{"formula": "Ca3Al2P4", "sg": "C2/c", "xc": "HSE06 + SOC", "intrinsic σ/τ at 900 K [×10¹⁸ per Ω m s]": 2.9e-05}
{"formula": "LiSi2B", "sg": "P42/nmc", "xc": "r2SCAN + SOC", "undoped electrical conductivity over relaxation time along the a axis at 900 K [×10¹⁸ per Ω m s]": 0.0034, "σ_cc/τ at zero doping and T = 900 K [×10¹⁸ per Ω m s]": 0.0033}
{"formula": "PtS2", "sg": "R-3m", "xc": "r2SCAN + SOC", "remark": "The undoped crystal's own electrons and holes change the coefficient by 10 μV/K or more up to 10¹⁹ per cm³ at 900 K, and the second set's often at heavier doping and lower temperature too. Those values, of which some even have their sign reversed, hang on the gap, and on giving electrons and holes the same relaxation time. r2SCAN usually makes a gap too narrow. HSE06 gives these bands a gap of 1.55 eV", "undoped electrical conductivity over relaxation time along the a axis at 600 K [×10¹⁸ per Ω m s]": 0.0019, "undoped electrical conductivity over relaxation time along the a axis at 900 K [×10¹⁸ per Ω m s]": 0.084, "σ_cc/τ at zero doping and T = 600 K [×10¹⁸ per Ω m s]": 0.0014, "σ_cc/τ at zero doping and T = 900 K [×10¹⁸ per Ω m s]": 0.057}
{"formula": "Ag3AsO4", "sg": "R3c", "xc": "r2SCAN + SOC", "remark": "The undoped crystal's own electrons and holes change the coefficient by 10 μV/K or more up to 10¹⁸ per cm³ at 300 K, up to 10²⁰ at 600 K and up to 10²⁰ at 900 K, and the second set's often at heavier doping and lower temperature too. Those values, of which some even have their sign reversed, hang on the gap, and on giving electrons and holes the same relaxation time. r2SCAN usually makes a gap too narrow. HSE06 gives these bands a gap of 1.40 eV", "undoped electrical conductivity over relaxation time along the a axis at 300 K [×10¹⁸ per Ω m s]": 0.0026, "undoped electrical conductivity over relaxation time along the a axis at 600 K [×10¹⁸ per Ω m s]": 0.27, "undoped electrical conductivity over relaxation time along the a axis at 900 K [×10¹⁸ per Ω m s]": 1.5, "σ_cc/τ at zero doping and T = 300 K [×10¹⁸ per Ω m s]": 0.0034, "σ_cc/τ at zero doping and T = 600 K [×10¹⁸ per Ω m s]": 0.35, "σ_cc/τ at zero doping and T = 900 K [×10¹⁸ per Ω m s]": 2.0}
{"formula": "Ag2ZnSnTe4", "sg": "I-4", "xc": "HSE06 + SOC", "undoped electrical conductivity over relaxation time along the a axis at 600 K [×10¹⁸ per Ω m s]": 0.0030, "undoped electrical conductivity over relaxation time along the a axis at 900 K [×10¹⁸ per Ω m s]": 0.058, "σ_cc/τ at zero doping and T = 600 K [×10¹⁸ per Ω m s]": 0.0030, "σ_cc/τ at zero doping and T = 900 K [×10¹⁸ per Ω m s]": 0.053}
{"formula": "CaBiO3", "sg": "P2_1/c", "xc": "r2SCAN + SOC", "remark": "The undoped crystal's own electrons and holes change the coefficient by 10 μV/K or more up to 10¹⁹ per cm³ at 900 K, and the second set's often at heavier doping and lower temperature too. Those values hang on the gap, and on giving electrons and holes the same relaxation time. r2SCAN usually makes a gap too narrow. HSE06 gives these bands a gap of 1.44 eV", "intrinsic σ/τ along the most conductive axis at 600 K [×10¹⁸ per Ω m s]": 0.0016, "intrinsic σ/τ along the most conductive axis at 900 K [×10¹⁸ per Ω m s]": 0.056, "second-largest principal value of intrinsic σ/τ at 600 K [×10¹⁸ per Ω m s]": 0.0014, "second-largest principal value of intrinsic σ/τ at 900 K [×10¹⁸ per Ω m s]": 0.048, "electrical conductivity divided by relaxation time (undoped, third-best conducting axis, 600 K) [×10¹⁸ per Ω m s]": 0.00041, "electrical conductivity divided by relaxation time (undoped, third-best conducting axis, 900 K) [×10¹⁸ per Ω m s]": 0.014}
{"formula": "MgCd2Se3", "sg": "Imm2", "xc": "r2SCAN + SOC", "intrinsic σ/τ at 900 K [×10¹⁸ per Ω m s]": 0.00020}
{"formula": "NiN2Se2", "sg": "C2/m", "xc": "HSE06 + SOC", "intrinsic σ/τ at 300 K [×10¹⁸ per Ω m s]": 0.024, "intrinsic σ/τ at 600 K [×10¹⁸ per Ω m s]": 1.0, "intrinsic σ/τ at 900 K [×10¹⁸ per Ω m s]": 4.0}
{"formula": "Cu2CdSnSe3S", "sg": "Cm", "xc": "r2SCAN + SOC", "remark": "The undoped crystal's own electrons and holes change the coefficient by 10 μV/K or more up to 10¹⁹ per cm³ at 300 K, up to 10²⁰ at 600 K and up to 10²⁰ at 900 K, and the second set's often at heavier doping and lower temperature too. Those values, of which some even have their sign reversed, hang on the gap, and on giving electrons and holes the same relaxation time. r2SCAN usually makes a gap too narrow. HSE06 gives these bands a gap of 0.71 eV", "electrical conductivity divided by relaxation time (undoped, third-best conducting axis, 300 K) [×10¹⁸ per Ω m s]": 0.28, "electrical conductivity divided by relaxation time (undoped, third-best conducting axis, 600 K) [×10¹⁸ per Ω m s]": 1.2, "electrical conductivity divided by relaxation time (undoped, third-best conducting axis, 900 K) [×10¹⁸ per Ω m s]": 2.5}
{"formula": "AgInTeSe", "sg": "Cc", "xc": "r2SCAN + SOC", "remark": "The undoped crystal's own electrons and holes change the coefficient by 10 μV/K or more up to 10¹⁸ per cm³ at 600 K and up to 10¹⁹ at 900 K, and the second set's often at heavier doping and lower temperature too. Those values, of which some even have their sign reversed, hang on the gap, and on giving electrons and holes the same relaxation time. r2SCAN usually makes a gap too narrow. HSE06 gives these bands a gap of 0.81 eV", "intrinsic σ/τ at 300 K [×10¹⁸ per Ω m s]": 0.00053, "intrinsic σ/τ at 600 K [×10¹⁸ per Ω m s]": 0.066, "intrinsic σ/τ at 900 K [×10¹⁸ per Ω m s]": 0.42}
{"formula": "ordered Hg0.5Zn0.5Se", "sg": "Pna2_1", "xc": "r2SCAN + SOC", "remark": "The undoped crystal's own electrons and holes change the coefficient by 10 μV/K or more up to 10¹⁸ per cm³ at 600 K and up to 10¹⁹ at 900 K, and the second set's often at heavier doping and lower temperature too. Those values, of which some even have their sign reversed, hang on the gap, and on giving electrons and holes the same relaxation time. r2SCAN usually makes a gap too narrow. HSE06 gives these bands a gap of 0.97 eV", "σ_cc/τ at zero doping and T = 600 K [×10¹⁸ per Ω m s]": 0.041, "σ_cc/τ at zero doping and T = 900 K [×10¹⁸ per Ω m s]": 0.31}
{"formula": "AgCdInSe3", "sg": "Cm", "xc": "HSE06 + SOC", "intrinsic σ/τ along the most conductive axis at 600 K [×10¹⁸ per Ω m s]": 0.0062, "intrinsic σ/τ along the most conductive axis at 900 K [×10¹⁸ per Ω m s]": 0.11, "second-largest principal value of intrinsic σ/τ at 600 K [×10¹⁸ per Ω m s]": 0.0042, "second-largest principal value of intrinsic σ/τ at 900 K [×10¹⁸ per Ω m s]": 0.073, "electrical conductivity divided by relaxation time (undoped, third-best conducting axis, 600 K) [×10¹⁸ per Ω m s]": 0.0037, "electrical conductivity divided by relaxation time (undoped, third-best conducting axis, 900 K) [×10¹⁸ per Ω m s]": 0.064}
{"formula": "AgAuAl2O4", "sg": "P-6m2", "xc": "HSE06 + SOC", "undoped electrical conductivity over relaxation time along the a axis at 900 K [×10¹⁸ per Ω m s]": 0.0027, "σ_cc/τ at zero doping and T = 900 K [×10¹⁸ per Ω m s]": 0.0032}
{"formula": "ZrSiTe", "sg": "P4/nmm", "xc": "HSE06 + SOC", "intrinsic σ/τ at 300 K [×10¹⁸ per Ω m s]": 240, "intrinsic σ/τ at 600 K [×10¹⁸ per Ω m s]": 240, "intrinsic σ/τ at 900 K [×10¹⁸ per Ω m s]": 240}
{"formula": "CaYCuSe3", "sg": "Cmcm", "xc": "r2SCAN + SOC", "intrinsic σ/τ at 600 K [×10¹⁸ per Ω m s]": 2.2e-05, "intrinsic σ/τ at 900 K [×10¹⁸ per Ω m s]": 0.0026}
{"formula": "MgHgSn2P4", "sg": "I-4", "xc": "HSE06 + SOC", "undoped electrical conductivity over relaxation time along the a axis at 900 K [×10¹⁸ per Ω m s]": 0.0015, "σ_cc/τ at zero doping and T = 900 K [×10¹⁸ per Ω m s]": 0.0013}